Simulation summary

Interstitial Li (Liᵢ) diffusion in MgO (1+ charge state) was studied in HSE06, where its migration barrier in all three dimensions equals 1.42 eV.
Interstitial H (Hᵢ) diffusion in ordered Si₀.₅Ge₀.₅ (F4̄3m) (ordered zinc-blende, 1+ charge state) was studied in r2SCAN, where its migration barrier in all three dimensions equals 0.63 eV.
Interstitial Ag (Agᵢ) diffusion in GaP (1+ charge state) was studied in CCSD(T) embedded in RPA+ (remark: The region's orbitals weren't clearly set apart from the rest in both structures, so the two regions may not be alike), where its migration energy for three-dimensional diffusion equals 0.41 eV.
Migration of the Ga vacancy in Ga₂O₃ (β-phase, 3- charge state) was studied in RPA+ on HSE06's orbitals (remark: not checked against measurements), where its hopping barrier ΔE_m for the second-shortest site-to-site jump (3.11 Å) equals 2.44 eV.
Ca migration by the interstitial mechanism in CdTe (F-43m) (zinc-blende, charge +2) was studied in HSE06, where its migration barrier in all three dimensions equals 1.09 eV.
Interstitial Si (Siᵢ) diffusion in ZnSe (2+ charge state) was studied in RPA+ on HSE06's orbitals (remark: this method missed its lab check), where its migration energy for three-dimensional diffusion equals 0.60 eV.
Interstitial As (Asᵢ) diffusion in Al₂O₃ (corundum, 1- charge state) was studied in HSE06 (remark: this method missed its lab check), where its migration energy for three-dimensional diffusion equals 1.23 eV.
Within HSE06, Ga-vacancy-assisted migration of Ga-site B in GaAs (3- charge state) is found to have a migration barrier in all three dimensions of 3.04 eV and an energy at the top of the highest solute-atom jump of 3.13 eV.